1. In4SnTeS4 (R3m): r²SCAN+rVV10 unit cell volume (hexagonal axes, 30 atoms) 854.4 Å³
2. Li6BiH2I (P63/mmc): r²SCAN+rVV10 unit cell volume 312.4 Å³, number of atoms in the cell 20
3. PtS4Se2Ta2 (C2/m): r²SCAN+D3(BJ) unit cell volume (18 atoms) 364.0 Å³
4. Ge3HfO8 (Cmmm): PET-OMAD-S (machine-learned potential) unit cell volume (Z = 2) 244.3 Å³
5. AsBr6Cs2Rb (Fm-3m): r²SCAN unit cell volume (40 atoms) 1608 Å³
6. Al8Te3Se3S2 (Pm): r²SCAN+D3(BJ) unit cell volume 422.7 Å³, number of formula units Z 1, volume per atom 26.42 Å³
7. ScHfC2N5 (P-1): r²SCAN+rVV10 unit cell volume (18 atoms) 185.4 Å³
8. CuCd2GaTe4 (I-4): r²SCAN+rVV10 unit cell volume 489.0 Å³, number of formula units Z 2